Simulation summary

1. RaSiO3 (P-1): r²SCAN shear modulus G 21 GPa, elastic modulus (E) 58 GPa
2. orthorhombic barium cerate (Pnma): r²SCAN shear modulus G 50.7 GPa, elastic modulus (E) 133 GPa, ν 0.31, crystal density 6.30 g/cm3, bulk modulus B 120 GPa, universal anisotropy 0.03; vs experiment: density = 6.355 g/cm³ (perovskite type, X-ray cell volume)
3. AuAgZr4 (P4/mmm): r²SCAN shear modulus G 44.6 GPa, elastic modulus (E) 119 GPa, ν 0.33, crystal density 8.73 g/cm3, bulk modulus B 117 GPa, universal anisotropy 1.0
4. Sc4O (Cmce): r²SCAN shear modulus G 41.4 GPa, elastic modulus (E) 106 GPa, ν 0.28, crystal density 3.36 g/cm3, bulk modulus B 79.9 GPa, universal anisotropy 0.67